Calculated properties

DFT-r2SCAN predicts that CoRh2Se4 (space group Fd-3m) has a ρ_calc of 7.01 g/cc, an energy relative to the most stable decomposition products of -21 meV/atom and a cohesive energy of the solid of 4.14 eV/atom.
r²SCAN shifted to the HSE06 gap gives Cu2Te2O5Cl2 (space group P-4) a direct absorption onset at α = 1 μm⁻¹ of 3.48 eV, a theoretical absorption onset energy minus bandgap of 0.07 eV, a direct absorption onset at α = 10 μm⁻¹ of 3.65 eV, a linear absorption coefficient (direct transitions, 589 nm) of 0.00 per μm and a maximum theoretical PV efficiency for a 0.5-micrometer-thick absorber (direct absorption only) of 1.3 %.
HSE06+SOC gives holes in La3TaO7 (space group Cmmm) a maximum power factor divided by relaxation time at room temperature of 24 ×10¹⁰ W/(m K² s), a maximum power factor divided by relaxation time at 600 K of 40 ×10¹⁰ W/(m K² s) and a maximum power factor divided by relaxation time at 900 K of 44 ×10¹⁰ W/(m K² s).
r²SCAN+rVV10 gives Mg3Te2Se (space group Cc) a specific heat capacity at constant volume c_V (T = 298 K) of 0.342 kJ/(kg K).